DFT results

| formula | space group | functional | magnetic moment [μB/atom] |
|---|---|---|---|
| CuKRb2F6 | I4/m, #87 | DFT (r2SCAN) | 0.0 |